First-principles data

K3Cu3As2 (space group R-3m), p-type carriers
functional: r2SCAN+SOC
remark: The undoped crystal's own electrons and holes change the coefficient by 10 μV/K or more up to 10¹⁸ per cm³ at 900 K, and the second set's often at heavier doping and lower temperature too. Those values hang on the gap, and on giving electrons and holes the same relaxation time. r2SCAN usually makes a gap too narrow. HSE06 gives these bands a gap of 2.04 eV
absolute Seebeck coefficient S(T = 900 K) at doping level N = 1e+18 cm⁻³: 770 uV/K
absolute Seebeck coefficient S(T = 900 K) at doping level N = 1e+19 cm⁻³: 589 uV/K
absolute Seebeck coefficient S(T = 900 K) at doping level N = 1e+20 cm⁻³: 392 uV/K
absolute Seebeck coefficient S(T = 900 K) at doping level N = 1e+21 cm⁻³: 202 uV/K

LaYO2Te (space group I4mm), n-type conduction
functional: r2SCAN+SOC
absolute Seebeck coefficient S(T = 900 K) at doping level N = 1e+18 cm⁻³: -779 uV/K
absolute Seebeck coefficient S(T = 900 K) at doping level N = 1e+19 cm⁻³: -581 uV/K
absolute Seebeck coefficient S(T = 900 K) at doping level N = 1e+20 cm⁻³: -382 uV/K
absolute Seebeck coefficient S(T = 900 K) at doping level N = 1e+21 cm⁻³: -177 uV/K

Ba3Si2As4 (space group C2/c), n-type conduction
functional: HSE06+SOC
absolute Seebeck coefficient S(T = 900 K) at doping level N = 1e+18 cm⁻³: -611 uV/K
absolute Seebeck coefficient S(T = 900 K) at doping level N = 1e+19 cm⁻³: -415 uV/K
absolute Seebeck coefficient S(T = 900 K) at doping level N = 1e+20 cm⁻³: -232 uV/K
absolute Seebeck coefficient S(T = 900 K) at doping level N = 1e+21 cm⁻³: -82 uV/K

molybdenite (MoS2) (space group P63/mmc), n-type conduction
functional: r2SCAN+SOC
remark: The undoped crystal's own electrons and holes change the coefficient by 10 μV/K or more up to 10¹⁸ per cm³ at 900 K, and the second set's often at heavier doping and lower temperature too. Those values hang on the gap, and on giving electrons and holes the same relaxation time. r2SCAN usually makes a gap too narrow. HSE06 gives these bands a gap of 1.42 eV
absolute Seebeck coefficient S(T = 900 K) at doping level N = 1e+18 cm⁻³: -598 uV/K
absolute Seebeck coefficient S(T = 900 K) at doping level N = 1e+19 cm⁻³: -571 uV/K
absolute Seebeck coefficient S(T = 900 K) at doping level N = 1e+20 cm⁻³: -376 uV/K
absolute Seebeck coefficient S(T = 900 K) at doping level N = 1e+21 cm⁻³: -185 uV/K

Sr2GeTe2S2 (space group P21/m), n-type conduction
functional: HSE06+SOC
absolute Seebeck coefficient S(T = 900 K) at doping level N = 1e+18 cm⁻³: -556 uV/K
absolute Seebeck coefficient S(T = 900 K) at doping level N = 1e+19 cm⁻³: -369 uV/K
absolute Seebeck coefficient S(T = 900 K) at doping level N = 1e+20 cm⁻³: -186 uV/K
absolute Seebeck coefficient S(T = 900 K) at doping level N = 1e+21 cm⁻³: -81 uV/K

Cu3TaTe2Se2 (space group Cmm2), holes
functional: r2SCAN+SOC
absolute Seebeck coefficient S(T = 900 K) at doping level N = 1e+18 cm⁻³: 621 uV/K
absolute Seebeck coefficient S(T = 900 K) at doping level N = 1e+19 cm⁻³: 429 uV/K
absolute Seebeck coefficient S(T = 900 K) at doping level N = 1e+20 cm⁻³: 254 uV/K
absolute Seebeck coefficient S(T = 900 K) at doping level N = 1e+21 cm⁻³: 141 uV/K

Sr2Zn3O5 (space group Immm), p-type carriers
functional: HSE06+SOC
absolute Seebeck coefficient S(T = 900 K) at doping level N = 1e+18 cm⁻³: 730 uV/K
absolute Seebeck coefficient S(T = 900 K) at doping level N = 1e+19 cm⁻³: 531 uV/K
absolute Seebeck coefficient S(T = 900 K) at doping level N = 1e+20 cm⁻³: 333 uV/K
absolute Seebeck coefficient S(T = 900 K) at doping level N = 1e+21 cm⁻³: 138 uV/K

NaP15 (space group P-1), n-type conduction
functional: HSE06+SOC
absolute Seebeck coefficient S(T = 900 K) at doping level N = 1e+18 cm⁻³: -701 uV/K
absolute Seebeck coefficient S(T = 900 K) at doping level N = 1e+19 cm⁻³: -503 uV/K
absolute Seebeck coefficient S(T = 900 K) at doping level N = 1e+20 cm⁻³: -307 uV/K
absolute Seebeck coefficient S(T = 900 K) at doping level N = 1e+21 cm⁻³: -134 uV/K